First-principles data

Mg2Pt3As (space group R-3m)
functional: r2SCAN
shear modulus: 60.0 GPa
Young's modulus: 159 GPa
Poisson ratio: 0.33
density: 11.7 g/cm³
hydrostatic bulk modulus: 153 GPa
universal anisotropy index: 0.84

ordered HgS0.2Se0.8 (space group R3m)
functional: PBEsol
energy of formation: -0.20 eV per atom

TaBa3NaO6 (space group R-3c), tantalum on the sodium site, in the growth regime where the defect forms most readily
functional: r²SCAN with HSE06 band edges
remark: further charges may be stable
formation energy with Fermi level at valence band top (charge +3): -8.85 eV
formation energy with Fermi level at valence band top (charge +2): -5.33 eV
formation energy with Fermi level at valence band top (charge 0): 2.71 eV

ordered Mg0.2Cd0.2Zn0.6Se (space group R3m)
functional: PET-MAD-S 1.6 (machine-learned potential)
energy of formation: -0.95 eV per atom

VAg (space group P4/nmm)
functional: TM
density of states within about 0.2 eV of the Fermi level: 0.964 states/eV per atom

TiMnIrGe (space group F-43m)
functional: r2SCAN
strongest infrared line: 265 cm-1
strongest infrared line's intensity: 3261 km/mol
total infrared intensity: 4576 km/mol
highest polar longitudinal frequency: 346 cm-1

half-Heusler SnCoTa, carbon-for-tin substitution, in the growth regime where the defect forms most readily
functional: r²SCAN with HSE06 band edges
remark: further charges may be stable
formation energy with Fermi level in mid gap: 5.17 eV

Ta2CTeSe (space group P3m1)
functional: r²SCAN+rVV10
elastic constant (C11): 246 GPa
elastic constant (C12): 47.9 GPa
elastic constant (C13): 18.3 GPa
elastic constant (C33): 73.1 GPa
elastic constant (C44): 23.0 GPa
elastic constant (C14): 0.6 GPa

Sn2AgRb3Cl9 (space group P-3m1)
functional: r²SCAN+rVV10
states at Fermi level with spin-orbit coupling: 0.23 per eV per atom

Pm-3m RuAl(110) on P63mc AlN(11-20), fit 2
functional: r²SCAN+rVV10 with HSE06 band edges
remark: this method failed a lab check: a barrier's change between two metals on one substrate
electron barrier: 3.02 eV
hole barrier: 2.62 eV

AuLaCaTe3 (space group P21/m)
functional: r²SCAN+rVV10
band centre from the valence band top (filled shells, Te 5s): -10.93 eV
electrons per atom (filled shells, Te 5p): 4.7
band centre from the valence band top (filled shells, Te 5p): -2.38 eV

Fe2B(211) (I4/mcm) with a LaCd(110) (Pm-3m) overlayer
functional: r²SCAN+rVV10
work of separation: 2.92 J/m²
shortest distance across: 2.55 Å
contact potential: -1.54 eV

ordered inverse spinel SnZn2O4 (space group P4122)
functional: the study of doping limits (r²SCAN+rVV10, against HSE06's band edges)
p-type doping limit above the valence-band top: 1.53 eV
n-type doping limit below the conduction-band bottom: -0.639 eV

HfTiPt2Se8 (space group C2), sheet, 2 layers
functional: rVV10
cleavage energy: 0.42 J/m²

δ-SrSiO3, holes
functional: HSE06 + spin-orbit coupling
highest power factor over relaxation time (300 K): 10 ×10¹⁰ W/(m K² s)
highest power factor over relaxation time (600 K): 9.8 ×10¹⁰ W/(m K² s)
highest power factor over relaxation time (900 K): 8.4 ×10¹⁰ W/(m K² s)

Zr6ZnN3 (space group P21/m)
functional: r2SCAN
states at the Fermi level: 0.44 per eV per atom

VTi3Ca4N8 (space group P4mm), double counting: fixed, bands: r2scan, kelvin: 600
functional: r²SCAN+DMFT at 600 K with a fixed double counting
magnetic ions' share of the states at the poorer edge of the gap by DMFT, taken as 0 if there is no gap or a wide band sets it: 0.00 %

C14 ScFe2 (space group P63/mmc)
functional: vdW-DF-cx
spin moment of Sc: 0.32 μB
spin moment of Fe: 1.55 μB

TiTa3Mn2 (space group P4/mmm)
functional: r2SCAN
volume: 15.2 Å³ per atom

Sr3Hg2P4 (space group C2/m)
functional: LDA
remark: doubtful: it includes the strain energy of another functional's geometry
energy of formation: -0.80 eV per atom

Pa2RaS6 (space group P-31m)
functional: r²SCAN+rVV10
distance to the next valence band: 0.40 eV

V2CaO6 (space group C2/c)
functional: r²SCAN shifted to the HSE06 gap
onset of direct absorption at 1 per μm: 4.77 eV
calculated onset above band gap: 0.07 eV
onset of direct absorption at 10 per μm: 4.94 eV
direct absorption at 589 nm: 0.00 per μm
efficiency of an ideal solar cell 0.5 μm thick by direct absorption: 0.0 %

PuCdRbBr6 (space group P-31c)
functional: r²SCAN+rVV10
net moment: 0.56 μB per atom

ZnAu2 (space group Immm)
functional: r2SCAN
calculated band gap with spin-orbit coupling: 0.00 eV

Ba8Au5F (space group I-4)
functional: r2SCAN
field gradient Vzz (F): -1.22 ×10²¹ V/m²
field gradient's asymmetry (F): 0.00

Sn2MnBaSe4 (space group Cmcm)
functional: r²SCAN+rVV10
energy of formation: -1.00 eV per atom

Mg2Ge0.371Si0.629 (space group Fm-3m), random solid solution
functional: r2SCAN
volume: 21.3 Å³ per atom

SnInZr4N2 (space group P-6m2)
functional: PET-OMat-S (machine-learned potential)
shear modulus (Hill average): 64.13 GPa
Young's modulus (Hill average): 164.9 GPa
elastic constant C11: 201.5 GPa
elastic constant C12: 94.39 GPa
elastic constant C13: 86.24 GPa
elastic constant C33: 219.2 GPa

Ga2ZnCuIr2Zr3 (space group Amm2)
functional: r2SCAN
field gradient Vzz (Cu): 3.64 ×10²¹ V/m²
field gradient's asymmetry (Cu): 0.35
quadrupole coupling size (Cu): 19.4 MHz
highest NQR line (Cu): 9.87 MHz
field gradient Vzz (Zn): -3.05 ×10²¹ V/m²
field gradient's asymmetry (Zn): 0.78

Al3Co4Ti2 (space group P-3m1)
functional: r2SCAN
density of states within about 0.2 eV of the Fermi level: 0.440 states/eV per atom
spin polarisation near the Fermi level: 16.90 %
shear modulus (Hill average): 87.29 GPa
Young's modulus (Hill average): 218.9 GPa
elastic constant C11: 274.5 GPa
elastic constant C12: 73.10 GPa

ZnNa2SiO4 (space group Pna21)
functional: r2SCAN
remark: signs depend on the cell's orientation
ions' part of the Pockels coefficient (r42): 1.07 pm/V
ions' part of the Pockels coefficient (r23): 0.52 pm/V
ions' part of the Pockels coefficient (r51): -0.48 pm/V
ions' part of the Pockels coefficient (r13): -0.35 pm/V
ions' part of the Pockels coefficient (r33): 0.00 pm/V

AlIn2N3 (space group Cmc21)
functional: r2SCAN
shear modulus: 77 GPa
Young's modulus: 200 GPa